Simulation summary

- Ru2CoPt4Ge2Si2 [P3m1]: DFT (PBEsol) unit cell volume 163.5 Å³, number of formula units Z 1
- Li10SrGe6O18 [P1]: r2SCAN meta-GGA unit cell volume 398.3 Å³, number of atoms in the cell 35, volume per atom 11.38 Å³
- NbTe [P63/mmc]: r2SCAN meta-GGA unit cell volume (4 atoms) 86.75 Å³, volume per atom 21.69 Å³
- Mn2Pd6Ag [C2/m]: DFT (PBEsol) (remark: not the ground state) unit cell volume (18 atoms) 263.8 Å³